When a chemically disordered alloy of Co₂Fe₀.₅Hf₀.₅Al [Fm-3m, #225] is calculated with DFT (r2SCAN), the average Co–Fe bond length is 2.48 angstrom and the average Co–Hf bond length is 2.58 angstrom.
We ran r²SCAN+rVV10 on a chemically disordered alloy of W₀.₀₅₇Mo₀.₉₄₃Se₂ [R3m, #160] and found that its average Mo–Se bond length is 2.53 angstrom and its average W–Se bond length is 2.53 angstrom.